compound	symmetry	method	remark	result
Nb$_3$ScO$_6$	P6$_3$/mcm	r2SCAN	-	unit-cell volume 237.2 Å³; number of atoms in the cell 20
HfSe$_2$	R-3m	rVV10	-	unit cell volume (hexagonal axes, Z = 3) 237.6 Å³
Ga$_3$InSb$_4$	Pmm2	PET-OMAD-S (machine-learned potential)	-	cell volume V 239.7 Å³; number of formula units Z 1; volume per atom 29.96 Å³
Ti2CoAl3	Cmmm	LDA	doubtful	unit cell volume (12 atoms) 167.9 Å³
MoNb$_2$TaS$_8$	Pmm2	r²SCAN+D3(BJ)	-	unit cell volume (12 atoms) 229.3 Å³
Zn$_2$Ti$_4$O	C2/m	PBEsol	-	cell volume V (14 atoms) 193.5 Å³
YCaB$_2$Se$_6$	R-3	OFR2	-	volume of the unit cell (hexagonal axes) 766.4 Å³; number of formula units Z 3; volume per atom 25.55 Å³
ZrCl4	P2/c	LDA	-	unit cell volume 250.2 Å³; number of atoms in the cell 10
Al4As3P	Pm-3m	LDA	-	cell volume (8 atoms) 138.0 Å³
PtIrMn$_6$	P-6m2	PW91	-	volume of the conventional unit cell 94.61 Å³; number of atoms in the cell 8
GaMgGeN$_3$	Cc	r2SCAN	-	cell volume V (24 atoms) 278.9 Å³
Cu$_3$Mn$_2$	C2/m	PET-OMat-S (machine-learned potential)	-	volume of the unit cell 126.2 Å³; number of formula units Z 2; volume per atom 12.62 Å³
Pd$_3$YbB$_2$	P6/mmm	TPSS	-	unit cell volume (6 atoms) 81.61 Å³
Y$_2$Se$_3$O$_{12}$	R-3c	r2SCAN	-	unit cell volume (hexagonal axes, Z = 6) 1975 Å³
Na$_2$H$_4$O$_2$BrI	Pmm2	r2SCAN	-	cell volume V 173.9 Å³; number of formula units Z 1
NiPdV	Imm2	PBE	-	unit cell volume 78.20 Å³; number of formula units Z 2
InGaAl2P4	Cm	GFN1-xTB (tight binding)	-	volume of the unit cell 363.5 Å³; number of formula units Z 2
NaLiB2C2	P-3m1	r2SCAN	-	conventional cell volume (6 atoms) 51.00 Å³; volume per atom 8.500 Å³
Sn$_7$Os$_3$	Im-3m	r2SCAN	-	unit cell volume (Z = 4) 838.4 Å³; volume per atom 20.96 Å³
Sc2GaC	P63/mmc	r2SCAN	-	unit-cell volume 137.9 Å³; number of atoms in the cell 8; volume per atom 17.24 Å³
B1 CsI	-	PBEsol	-	cell volume V (8 atoms) 446.7 Å³
TiSc$_2$SrO$_6$	R32	PBEsol	-	unit cell volume (hexagonal axes, Z = 3) 371.9 Å³
Co$_6$ZrGe$_6$	P6/mmm	SevenNet-0 (machine-learned potential)	-	volume of the unit cell 173.2 Å³; number of atoms in the cell 13
BeNdSi	P6$_3$/mmc	r2SCAN	-	unit-cell volume (Z = 2) 115.7 Å³
MoS3	P21/m	rVV10	-	volume of the unit cell (Z = 2) 194.3 Å³
SbAsTe$_2$Se	R3m	r²SCAN+D4	-	volume of the conventional unit cell (hexagonal axes) 435.3 Å³; number of atoms in the cell 15; volume per atom 29.02 Å³
cubic CsSnI3	Pm-3m	PBE	-	volume of the conventional unit cell 250.8 Å³; number of atoms in the cell 5
Sc$_2$CF$_2$	P-3m1	PBEsol	-	cell volume V (5 atoms) 64.04 Å³
In2Ga2SbAs3	Pm	MACE-MPA-0+D3(BJ) (machine-learned potential)	-	volume of the conventional unit cell 217.3 Å³; number of formula units Z 1
CdMgBa	P-6m2	LDA	doubtful: it relaxed to a cell whose proportions differ from the given one's by over 8%	volume of the unit cell (Z = 1) 90.07 Å³; volume per atom 30.02 Å³
Pb7C3	Imm2	HSE06	-	unit cell volume (Z = 2) 518.1 Å³; volume per atom 25.90 Å³
InSb	P4/mmm	PET-OMat-S (machine-learned potential)	-	volume of the conventional unit cell 120.7 Å³; number of formula units Z 2